{"formula": "Ta3VP6O24", "sg": "#1", "xc": "r²SCAN+U", "V/N [Å³ per atom]": 14.1}
{"formula": "Fe2ZnSe4", "sg": "#12", "xc": "vdW-DF2", "E_f [eV per atom]": -0.20}
{"formula": "Fe4HfY", "sg": "#216", "xc": "r2SCAN", "V/N [Å³ per atom]": 15.5}
{"formula": "ordered Hf0.75Zr0.25O2", "sg": "#38", "case": "+3% (001) biaxial strain", "xc": "PBEsol", "V/N [Å³ per atom]": 11.5}
{"formula": "CaCs2Cl4", "sg": "#139", "xc": "r²SCAN+SOC", "SOC-corrected r2SCAN band gap [eV]": 5.89}
{"formula": "C16H13NO7Zn", "sg": "P-1", "xc": "r²SCAN+rVV10", "V/N [Å³ per atom]": 9.2}
{"formula": "BiFeTi3Sc3Sb", "sg": "#190", "xc": "r2SCAN", "net spin moment [μ_B/atom]": 0.34}
{"formula": "PtCu3", "sg": "Cmmm", "xc": "r2SCAN", "average DOS within approximately ±0.2 eV of the Fermi level [states/eV per atom]": 0.309, "average Fermi velocity [10⁵ m/s]": 7.488, "Voigt–Reuss–Hill shear modulus [GPa]": 64.07, "Young's modulus E in the Hill approximation [GPa]": 172.6, "VRH Poisson's ratio": 0.347, "polycrystalline longitudinal elastic wave velocity vl [km/s]": 4.643}
{"formula": "CuPtSr2", "sg": "#194", "case": "+3% (0001) biaxial strain", "xc": "r2SCAN", "V/N [Å³ per atom]": 33.6}
{"formula": "Mo2CaO7", "sg": "#4", "case": "holes in the valence band", "xc": "HSE06+SOC", "remark": "The holes are so heavy that they may hop rather than move in bands, which the calculation assumes", "thermopower S with 1e+18 carriers/cm³ at 600 K [μV K⁻¹]": 865, "thermopower S with 1e+19 carriers/cm³ at 600 K [μV K⁻¹]": 667, "thermopower S with 1e+20 carriers/cm³ at 600 K [μV K⁻¹]": 468, "thermopower S with 1e+21 carriers/cm³ at 600 K [μV K⁻¹]": 270}
{"formula": "GaHgCl4", "sg": "#2", "xc": "rVV10", "V/N [Å³ per atom]": 27.0}
{"formula": "Rh2Sm", "sg": "#227", "xc": "r2SCAN", "single-crystal elastic constant C11 [GPa]": 219, "single-crystal elastic constant C12 [GPa]": 132, "single-crystal elastic constant C44 [GPa]": 74.1}
{"formula": "SrRb2Cl6", "sg": "#12", "xc": "r²SCAN+rVV10", "number of 4p electrons per rubidium atom in filled states": 6.0, "DOS-weighted average of E − E_VBM over occupied Rb 4p states [eV]": -8.46, "number of 3p electrons per chlorine atom in filled states": 5.5, "DOS-weighted average of E − E_VBM over occupied Cl 3p states [eV]": -1.22}
{"formula": "Cu6Sn5 (001) (C2/c) on a Ca2Ta2O7 (110) (Fd-3m) substrate", "xc": "r²SCAN+rVV10", "shortest interfacial contact distance [Å]": 2.00}
{"formula": "PdTeI", "sg": "P42/mmc", "case": "Cu substituting for Pd, 1 in 8", "xc": "HSE06", "ΔE_sub [eV]": 0.98}
{"formula": "NpTlH2Cl8", "sg": "#2", "xc": "r²SCAN+rVV10", "E_f [eV per atom]": -1.36}